DFT results

Compound & Space group & Functional & Mean interband ε2 from 800 to 2500 nm \\
\hline
NbAlB$_{4}$ & Immm, orthorhombic & r2SCAN & 27 \\
YTaFe2 & P4/mmm & r2SCAN & 32 \\